Calculated properties

cubic PrMg(111)/rhombohedral Bi2Se3(0001) stack / r2SCAN+rVV10 with HSE06 band edges (remark: this method failed a lab check: a barrier's change between two metals on one substrate; 4f levels left out) / p-type SBH 0.75 eV
HfPd on top of a-Al2O3 / r2SCAN with HSE06 band edges (remark: a learned potential made the glass; doubtful) / p-type SBH 4.559 eV
crystalline PdTi on top of a-HfO2, with 2 O/nm² at the interface / r2SCAN with HSE06 band edges (remark: a learned potential made the glass; doubtful) / p-type SBH 4.006 eV
largely disordered Ca on amorphous ZrO2 with 7 O/nm² between them / r2SCAN with HSE06 band edges (remark: a learned potential made the glass; doubtful) / p-type SBH 4.392 eV
crystalline MoTaN2 on top of a-HfSiO4, with 7 O/nm² at the interface / r2SCAN with HSE06 band edges (remark: a learned potential made the glass; doubtful) / p-type SBH 3.306 eV
BePd on top of a-ZrO2 / r2SCAN with HSE06 band edges (remark: a learned potential made the glass; doubtful) / p-type SBH 3.941 eV
TaN(10-10) (P-6m2)/tetragonal Bi2O2Te(112) stack / r2SCAN+rVV10 with HSE06 band edges (remark: this method failed a lab check: a barrier's change between two metals on one substrate) / p-type SBH 0.05 eV
largely disordered BeIr on amorphous Al2O3 with 2 O/nm² between them / r2SCAN with HSE06 band edges (remark: a learned potential made the glass; doubtful) / p-type SBH 3.72 eV
a-BLaO3/GaN interface / r2SCAN with hybrid band edges (remark: a learned potential made the glass) / VBM of GaN relative to BLaO3 1.212 eV
Mo on an AlGaAs2(110) substrate / r2SCAN with HSE06 band edges (remark: this method failed a lab check: a barrier's change between two contacts on one III–V crystal; this method failed a lab check: a barrier's change between two nitrides or other such compounds on Si or Ge) / p-type SBH 1.08 eV
BiTl on top of a-HfO2 / r2SCAN with HSE06 band edges (remark: a learned potential made the glass; doubtful) / p-type SBH 3.919 eV
RuSc on top of a-ZrO2 / r2SCAN with HSE06 band edges (remark: a learned potential made the glass; doubtful) / p-type SBH 4.184 eV
Ir3Fe on top of a-ZrO2 / r2SCAN with HSE06 band edges (remark: a learned potential made the glass; doubtful) / p-type SBH 3.17 eV
Hf3Sb on amorphous SiO2 / r2SCAN with HSE06 band edges (remark: a learned potential made the glass; doubtful) / p-type SBH 5.213 eV
crystalline Hf3YC4 on amorphous Al2O3 with 7 O/nm² between them / r2SCAN with HSE06 band edges (remark: a learned potential made the glass; doubtful) / p-type SBH 4.302 eV
V3Nb on top of a-ZrO2 / r2SCAN with HSE06 band edges (remark: a learned potential made the glass; doubtful) / p-type SBH 4.124 eV
epitaxial La2O3/Si(111) interface / r2SCAN with dielectric-dependent hybrid r2SCAN band edges (remark: this method failed its lab check) / VBM of Si relative to La2O3 2.32 eV / barrier from the valence band of Si to the conduction band of La2O3 3.88 eV
crystalline W3ScN4 on top of a-HfO2, with 7 O/nm² at the interface / r2SCAN with HSE06 band edges (remark: a learned potential made the glass; doubtful) / p-type SBH 3.142 eV
RuTi on top of a-HfO2 / r2SCAN with HSE06 band edges (remark: a learned potential made the glass; doubtful) / p-type SBH 4.02 eV
crystalline HfAlC2 on top of a-HfO2, with 7 O/nm² at the interface / r2SCAN with HSE06 band edges (remark: a learned potential made the glass; doubtful) / p-type SBH 3.222 eV
amorphous Sc0.7Tm0.3O1.5 on 4H-SiC / r2SCAN with hybrid band edges (remark: a learned potential made the glass; 4f levels left out) / VBM of 4H-SiC relative to Sc0.7Tm0.3O1.5 2.378 eV
largely disordered Cd on top of a-Al2O3, with 4.5 O/nm² at the interface / r2SCAN with HSE06 band edges (remark: a learned potential made the glass; doubtful) / p-type SBH 3.407 eV
NiTa on top of a-ZrO2 / r2SCAN with HSE06 band edges (remark: a learned potential made the glass; doubtful) / p-type SBH 3.93 eV
a-Ga0.5Si0.5O1.5N0.17/GaN interface / r2SCAN with hybrid band edges (remark: a learned potential made the glass) / VBM of GaN relative to Ga0.5Si0.5O1.5N0.17 1.145 eV
largely disordered BaTa on top of a-HfSiO4 / r2SCAN with HSE06 band edges (remark: a learned potential made the glass; doubtful) / p-type SBH 5.212 eV
Ni on an InGaAs2(001) substrate / r2SCAN with HSE06 band edges (remark: this method failed a lab check: a barrier's change between two contacts on one III–V crystal; this method failed a lab check: a barrier's change between two nitrides or other such compounds on Si or Ge) / p-type SBH 0.47 eV
P63/mmc RhTe(10-11) on Pnma SnS(100) / r2SCAN+rVV10 with HSE06 band edges (remark: this method failed a lab check: a barrier's change between two metals on one substrate) / p-type SBH 0.71 eV
hexagonal Nb2AlC(0001)/orthorhombic BiF3(010) stack / r2SCAN+rVV10 with HSE06 band edges (remark: this method failed a lab check: a barrier's change between two metals on one substrate) / p-type SBH 4.94 eV
crystalline IrZn on top of a-HfO2, with 7 O/nm² at the interface / r2SCAN with HSE06 band edges (remark: a learned potential made the glass; doubtful) / p-type SBH 2.673 eV
AlTc on top of a-HfO2 / r2SCAN with HSE06 band edges (remark: a learned potential made the glass; doubtful) / p-type SBH 4.15 eV
Pt3Be on top of a-HfO2 / r2SCAN with HSE06 band edges (remark: a learned potential made the glass; doubtful) / p-type SBH 3.06 eV
Bi3Ag on top of a-HfO2 / r2SCAN with HSE06 band edges (remark: a learned potential made the glass; doubtful) / p-type SBH 3.508 eV